formula & symmetry & theory & result \\
\hline
Ce₂Pt₄BeSi₃ & P4̄m2 & r²SCAN & electrons per atom (filled shells, Si 3p) 2.8; band centre from the Fermi level (filled shells, Si 3p) -3.97 eV \\
C₄H₆N₄O₂ & Cmcm & r2SCAN+rVV10 & electrons per atom (filled shells, C 2p) 2.1; band centre from the valence band top (filled shells, C 2p) -6.25 eV; electrons per atom (filled shells, H 1s) 0.6; band centre from the valence band top (filled shells, H 1s) -7.27 eV; electrons per atom (filled shells, O 2p) 4.7; band centre from the valence band top (filled shells, O 2p) -3.18 eV \\
TiAlGe & Cmcm & r²SCAN & electrons per atom (filled shells, Ti 3d) 3.1; band centre from the Fermi level (filled shells, Ti 3d) -1.88 eV; electrons per atom (filled shells, Al 3p) 2.2; band centre from the Fermi level (filled shells, Al 3p) -3.95 eV; electrons per atom (filled shells, Ge 4s) 1.4; band centre from the Fermi level (filled shells, Ge 4s) -8.94 eV \\
LaIrCu₄ & Cmmm & r²SCAN & electrons per atom (filled shells, La 5d) 2.3; band centre from the Fermi level (filled shells, La 5d) -3.21 eV; electrons per atom (filled shells, La 4f) 0.2; band centre from the Fermi level (filled shells, La 4f) -2.27 eV; electrons per atom (filled shells, Ir 5d) 8.2; band centre from the Fermi level (filled shells, Ir 5d) -2.48 eV \\
C₁₆H₁₀CdN₄O₄S₂ & P1̄ & r2SCAN+rVV10 & electrons per atom (filled shells, Cd 4d) 10; band centre from the valence band top (filled shells, Cd 4d) -7.05 eV; electrons per atom (filled shells, C 2p) 2.6; band centre from the valence band top (filled shells, C 2p) -5.44 eV; electrons per atom (filled shells, O 2p) 4.8; band centre from the valence band top (filled shells, O 2p) -3.67 eV \\
V2Pt9Ag & P4/mmm & r²SCAN & electrons per atom (filled shells, V 3d) 3.7; band centre from the Fermi level (filled shells, V 3d) -2.36 eV; electrons per atom (filled shells, Pt 5d) 8.9; band centre from the Fermi level (filled shells, Pt 5d) -3.64 eV; electrons per atom (filled shells, Ag 4d) 9.8; band centre from the Fermi level (filled shells, Ag 4d) -4.42 eV \\
Sr12Zn6In & Im-3 & r²SCAN & electrons per atom (filled shells, Zn 3d) 10; band centre from the Fermi level (filled shells, Zn 3d) -7.33 eV; electrons per atom (filled shells, In 5s) 1.7; band centre from the Fermi level (filled shells, In 5s) -4.65 eV; electrons per atom (filled shells, In 5p) 3.9; band centre from the Fermi level (filled shells, In 5p) -0.63 eV \\
KGaH3BP2O10 & C2/c & r²SCAN & electrons per atom (filled shells, O 2p) 5.0; band centre from the valence band top (filled shells, O 2p) -2.94 eV \\
Ba2Si & P-62m & r²SCAN & electrons per atom (filled shells, Ba 5p) 6.0; band centre from the Fermi level (filled shells, Ba 5p) -14.23 eV; electrons per atom (filled shells, Si 3p) 4.3; band centre from the Fermi level (filled shells, Si 3p) -1.09 eV \\
PtSc6Se5 & C2/m & r²SCAN & electrons per atom (filled shells, Pt 5d) 8.8; band centre from the Fermi level (filled shells, Pt 5d) -3.99 eV; electrons per atom (filled shells, Sc 3d) 1.9; band centre from the Fermi level (filled shells, Sc 3d) -2.88 eV; electrons per atom (filled shells, Se 4p) 4.8; band centre from the Fermi level (filled shells, Se 4p) -4.76 eV \\
LaPdCd₂ & Cmcm & r²SCAN & electrons per atom (filled shells, Cd 4d) 9.9; band centre from the Fermi level (filled shells, Cd 4d) -8.98 eV \\
Na3Cr(BO3)(PO4) & P21/m & r2SCAN+U & electrons per atom (filled shells, Cr 3d) 4.1; band centre from the valence band top (filled shells, Cr 3d) -1.86 eV; electrons per atom (filled shells, B 2p) 1.1; band centre from the valence band top (filled shells, B 2p) -3.98 eV; electrons per atom (filled shells, P 3p) 1.1; band centre from the valence band top (filled shells, P 3p) -5.92 eV \\
NaYCdF₆ & P3 & r²SCAN & electrons per atom (filled shells, Y 4d) 0.9; band centre from the valence band top (filled shells, Y 4d) -2.18 eV; electrons per atom (filled shells, Cd 4d) 10; band centre from the valence band top (filled shells, Cd 4d) -4.37 eV; electrons per atom (filled shells, F 2p) 5.7; band centre from the valence band top (filled shells, F 2p) -1.34 eV \\
Ni₁₅SnSb₄ & P4/mmm & r²SCAN & electrons per atom (filled shells, Ni 3d) 8.9; band centre from the Fermi level (filled shells, Ni 3d) -2.05 eV; electrons per atom (filled shells, Sn 5s) 1.5; band centre from the Fermi level (filled shells, Sn 5s) -8.82 eV; electrons per atom (filled shells, Sn 5p) 3.0; band centre from the Fermi level (filled shells, Sn 5p) -4.74 eV \\
Y4MgRh3O12 & P-1 & r²SCAN & electrons per atom (filled shells, Y 4d) 1.2; band centre from the Fermi level (filled shells, Y 4d) -4.06 eV; electrons per atom (filled shells, Rh 4d) 7.2; band centre from the Fermi level (filled shells, Rh 4d) -2.81 eV; electrons per atom (filled shells, O 2p) 5.0; band centre from the Fermi level (filled shells, O 2p) -3.62 eV \\
KHgFe₂I₈ & P1̄ & r2SCAN+U+rVV10 & electrons per atom (filled shells, I 5p) 5.5; band centre from the Fermi level (filled shells, I 5p) -1.87 eV \\
CaMo₃O(PO₄)₃ & P2₁/m & r2SCAN+U & electrons per atom (filled shells, Mo 4d) 4.0; band centre from the valence band top (filled shells, Mo 4d) -3.41 eV; electrons per atom (filled shells, P 3p) 1.0; band centre from the valence band top (filled shells, P 3p) -7.47 eV; electrons per atom (filled shells, O 2p) 5.0; band centre from the valence band top (filled shells, O 2p) -5.18 eV \\
C₁₂H₈O₂N₄ & C2/m & r2SCAN+rVV10 & electrons per atom (filled shells, C 2p) 2.6; band centre from the valence band top (filled shells, C 2p) -5.09 eV; electrons per atom (filled shells, H 1s) 0.7; band centre from the valence band top (filled shells, H 1s) -6.35 eV; electrons per atom (filled shells, O 2p) 4.5; band centre from the valence band top (filled shells, O 2p) -3.60 eV \\
LaRhIn₃ & Pnma & r²SCAN & electrons per atom (filled shells, In 5s) 1.1; band centre from the Fermi level (filled shells, In 5s) -5.66 eV; electrons per atom (filled shells, In 5p) 2.0; band centre from the Fermi level (filled shells, In 5p) -2.78 eV \\
TlTaOI4 & C2 & r2SCAN+rVV10 & electrons per atom (filled shells, O 2p) 4.8; band centre from the valence band top (filled shells, O 2p) -4.26 eV; electrons per atom (filled shells, I 5p) 5.2; band centre from the valence band top (filled shells, I 5p) -1.95 eV \\
NdNi5Sn & P63/mmc & r²SCAN & electrons per atom (filled shells, Sn 5p) 2.9; band centre from the Fermi level (filled shells, Sn 5p) -3.71 eV \\
V₄O₅F₇ & P1 & r2SCAN+U & electrons per atom (filled shells, V 3d) 2.8; band centre from the valence band top (filled shells, V 3d) -3.94 eV; electrons per atom (filled shells, O 2p) 4.6; band centre from the valence band top (filled shells, O 2p) -3.69 eV; electrons per atom (filled shells, F 2p) 5.6; band centre from the valence band top (filled shells, F 2p) -4.67 eV \\
Sc₆Ge₂SiS₃ & C2/m & r²SCAN & electrons per atom (filled shells, Si 3p) 3.3; band centre from the Fermi level (filled shells, Si 3p) -1.76 eV; electrons per atom (filled shells, S 3p) 4.8; band centre from the Fermi level (filled shells, S 3p) -4.69 eV \\
Ca4MgB3N6 & Im-3m & r²SCAN & electrons per atom (filled shells, B 2p) 1.5; band centre from the Fermi level (filled shells, B 2p) -7.28 eV; electrons per atom (filled shells, N 2p) 4.5; band centre from the Fermi level (filled shells, N 2p) -6.57 eV \\